r²SCAN gives ReFe3Si4 (P4/mmm) a density of 8.79 g cm⁻³, a cohesive energy per atom of 5.19 eV per atom and a Fermi-level density of states of 0.325 per eV per atom.
r2SCAN+rVV10 predicts that BaAu<sub>5</sub> (P6/mmm, No. 191) has a density of 14.26 g cm⁻³, an energy relative to competing phases of -39 meV/atom, a cohesive energy per atom of 4.01 eV per atom and a Fermi-level density of states of 0.48 per eV per atom.
r²SCAN gives Fe2Co12P7 (P-6) a density of 7.48 g cm⁻³, an energy relative to competing phases of 56 meV/atom, a cohesive energy per atom of 4.67 eV per atom and a Fermi-level density of states of 0.29 per eV per atom.
r2SCAN+rVV10 predicts that YPSe<sub>3</sub> (Pc, No. 7) has a density of 4.73 g cm⁻³, an energy relative to competing phases of 47 meV/atom and a cohesive energy per atom of 4.31 eV per atom.